First-principles data

compound  symmetry  theory  remark  result
WMoRu5Ir  P1  r2SCAN  -  cell volume 337.6 Å³; number of formula units Z 3; volume per atom 14.07 Å³
trigonal Ni₄Co₃Fe₃  P3m1  EAM (force field)  -  cell volume 112.2 Å³; number of atoms in the cell 10; volume per atom 11.22 Å³
hexagonal WTiN₂  P6̄m2  SevenNet-l3i5 (machine-learned potential)  doubtful: it relaxed to a cell whose proportions differ from the given one's by over 8%  cell volume 39.57 Å³; number of formula units Z 1
rhombohedral Ga₄Co  R3̄m  r2SCAN  -  cell volume (hexagonal axes, 15 atoms) 248.4 Å³
tetragonal MnRb₂I₄  I4/mmm  HSE06  -  cell volume 620.1 Å³; number of formula units Z 2
CsSnTeS2  P1  r2SCAN  -  cell volume (10 atoms) 372.3 Å³
Li3GaTe4  I-42m  PBEsol  doubtful: two programs disagree under PBEsol  cell volume 447.0 Å³; number of atoms in the cell 16
rhombohedral ordered Si₀.₂₅Ge₀.₇₅  R3m  PBE  -  cell volume (hexagonal axes, 12 atoms) 275.7 Å³; volume per atom 22.98 Å³
rhombohedral rhodium trifluoride (RhF₃)  R3̄c  r2SCAN+rVV10  -  cell volume (hexagonal axes) 274.1 Å³; number of formula units Z 6
hexagonal Al₃Ta₄C₆  P6₃/mmc  PBEsol  -  cell volume (26 atoms) 286.4 Å³
hexagonal NbNaSe₂  P6₃/mmc  PBE  -  cell volume (8 atoms) 166.1 Å³
trigonal Mn₂NiMg₃O₆  P3̄m1  r2SCAN+U  -  cell volume (Z = 2) 235.4 Å³
hexagonal Sn₂Mo  P6₂22  LDA  -  cell volume 168.4 Å³; number of atoms in the cell 9
tetragonal MoWGe₂Si₂  P4mm  PBE  -  cell volume 87.08 Å³; number of formula units Z 1
tetragonal GaIn₆P₅As₂  I4mm  r2SCAN  -  cell volume 592.9 Å³; number of formula units Z 2
NbVIr10  C2/m  PBEsol  -  cell volume (Z = 2) 339.3 Å³
monoclinic Co₅Ta₂Hf₃Li₃Ge₅  C2  r2SCAN+rVV10  -  cell volume (Z = 2) 496.8 Å³
Ta2Pd2GeSi  Pmc21  HSE06  -  cell volume 183.3 Å³; number of formula units Z 2
monoclinic ZnNa₂GeO₄  Pc  HSE06  -  cell volume (16 atoms) 214.2 Å³
trigonal TaGeSi  P3₂12  r2SCAN  -  cell volume 137.0 Å³; number of formula units Z 3; volume per atom 15.22 Å³
Bi2TeI  R-3m  rev-vdW-DF2  -  cell volume (hexagonal axes) 903.8 Å³; number of atoms in the cell 24; volume per atom 37.66 Å³
wurtzite zinc sulphide  -  PBEsol  -  cell volume (4 atoms) 77.00 Å³; volume per atom 19.25 Å³
hexagonal Pt₄UB  P6/mmm  PBEsol  -  cell volume 189.9 Å³; number of formula units Z 2
MoPt2-type VPt2  Immm  r2SCAN  -  cell volume (Z = 2) 86.43 Å³; volume per atom 14.40 Å³